DFT (r2SCAN) gives cubic VFe2Ni in F-43m, cubic a net magnetic moment of 0.8 μB per atom.

r2SCAN+rVV10 predicts that orthorhombic PdBr2F in Immm, orthorhombic has a net magnetic moment of 0.0 μB per atom.

r2SCAN+U gives monoclinic Li2CoO3 in C2/c, monoclinic a net magnetic moment of 0.0 μB per atom.

DFT (r2SCAN) gives rhombohedral Na3LuF6 in R3, rhombohedral a net magnetic moment of 0.0 μB per atom.

DFT (r2SCAN) gives monoclinic CrSiP2N6 in C2/c, monoclinic a net magnetic moment of 0.0 μB per atom.

DFT (r2SCAN) predicts that CaReH8 in Imm2 has a net magnetic moment of 0.0 μB per atom.

DFT-PBEsol gives delafossite LaCuO2 in R-3m, rhombohedral a net magnetic moment of 0.0 μB per atom.

r2SCAN+U predicts that trigonal InAlMoO6 in P321, trigonal has a net magnetic moment of 0.0 μB per atom.

hybrid DFT (HSE06) gives monoclinic Li2SiO3 (lithium metasilicate) in Cc, monoclinic a net magnetic moment of 0.0 μB per atom.

DFT (r2SCAN) predicts that orthorhombic Li2ZrF6 (lithium hexafluorozirconate) in Fddd, orthorhombic has a net magnetic moment of 0.0 μB per atom.

r2SCAN+rVV10 predicts that monoclinic CsAlP2O7 in P2_1/c, monoclinic has a net magnetic moment of 0.0 μB per atom.

r2SCAN+rVV10 gives cinnabar-type mercuric oxide a net magnetic moment of 0.0 μB per atom.

DFT (r2SCAN) gives orthorhombic NaAgO2 in Cmme, orthorhombic a net magnetic moment of 0.0 μB per atom.

r2SCAN+rVV10 gives hexagonal Sn7Mo3Se6 in P-6m2, hexagonal a net magnetic moment of 0.0 μB per atom.

DFT (r2SCAN) gives hexagonal Ti3B5C in P-62m, hexagonal a net magnetic moment of 0.0 μB per atom.

hybrid DFT (HSE06) gives monoclinic LaLuO2F2 in C2/c, monoclinic a net magnetic moment of 0.0 μB per atom.

r2SCAN+rVV10 predicts that RbNi(SeH)Se in Pnma has a net magnetic moment of 0.0 μB per atom.

DFT (r2SCAN) gives hexagonal Sr2Au2GaSi in P-6m2, hexagonal a net magnetic moment of 0.0 μB per atom.

DFT (r2SCAN) predicts that cubic BaIrSi in P2_13, cubic has a net magnetic moment of 0.0 μB per atom.

DFT-PBE gives cubic Li3Bi in Fm-3m a net magnetic moment of 0.0 μB per atom.

DFT (r2SCAN) gives NaYTe2 in R-3m a net magnetic moment of 0.0 μB per atom.

rev-vdW-DF2 gives orthorhombic Na3HS in Cmcm, orthorhombic a net magnetic moment of 0.0 μB per atom.

r2SCAN+U predicts that monoclinic MnFe3F12 in C2/c, monoclinic has a net magnetic moment of 0.0 μB per atom.

DFT (r2SCAN) predicts that tetragonal HfZr2N3 in I4/mmm, tetragonal has a net magnetic moment of 0.0 μB per atom.

DFT-PBE predicts that hexagonal SrCaCu in P6_3mc, hexagonal has a net magnetic moment of 0.0 μB per atom.

DFT (r2SCAN) predicts that Ti3Cr3Si2B in P-62m has a net magnetic moment of 0.5 μB per atom.

r2SCAN+rVV10 predicts that orthorhombic Ag2CrS3 in Cmc2_1, orthorhombic has a net magnetic moment of 0.3 μB per atom.

DFT (r2SCAN) gives cubic Ca7Ir3 in Im-3m, cubic a net magnetic moment of 0.0 μB per atom.

DFT (r2SCAN) predicts that ScCoGe in P-62m (remark: the magnetic order is undecided) has a net magnetic moment of 0.0 μB per atom.

DFT (r2SCAN) gives tetragonal YPd4Al8 in I4/mmm, tetragonal a net magnetic moment of 0.0 μB per atom.

revPBE predicts that tetragonal PtRhCu2 in I-4m2, tetragonal (constrained to the PtAgCu2 lattice) has a net magnetic moment of 0.2 μB per atom.

DFT (r2SCAN) gives orthorhombic Ba2OSe in Pmmn, orthorhombic a net magnetic moment of 0.0 μB per atom.